DFT results

According to DFT (r2SCAN), Ba₂BeO₃ (space group Cmcm) has a net moment of 0.00 μB/formula unit.